DFT results

VTiLuB6 (#191) | r2SCAN | mass density 6.95 g/cm^3 | cohesion energy 6.54 eV atom⁻¹ | DOS at EF 0.19 per eV per atom
pilsenite (Bi4Te3) | HSE06 | theoretical band-gap energy 0.00 eV
Fe2VNbSb2 (#115) | LDA | V/N 15.9 A^3/atom
Fe2UO6 (P42/mnm) | r2SCAN+U | maximum local magnetic moment 3.99 Bohr magnetons | μ_0M_s 0.00 T | energy gain of the FM state over the most stable alternative spin configuration -116 meV per magnetic atom
CsCuH2S2 (P21/c), (111) surface | r2SCAN+rVV10 | specific surface energy 0.17 J/m²
NaCl-type NaI, 1.5 GPa | PET-OMAD-S (machine-learned potential) | isotropic aggregate VP 3.043 km/s | polycrystalline transverse sound velocity 1.639 km/s | ΘD (elastic) 174.5 K; vs measured: NaI (Fm-3m) at ambient pressure: Debye temperature = 164 K (calorimetric, near 0 K, from T^3 law); NaI (NaCl structure, Fm-3m) at ambient pressure: longitudinal speed of sound = 2.731 km/s (polycrystal, derived from elastic constants and density, VRH average), transverse speed of sound = 1.518 km/s (polycrystal, derived from elastic constants and density, VRH average)
PbCs2F6 (#162) | HSEsol | E_form -2.47 eV atom⁻¹
gamma-CuBr (F-43m) | r2SCAN | bulk modulus B 50 GPa; vs measured: bulk modulus = 38.7 GPa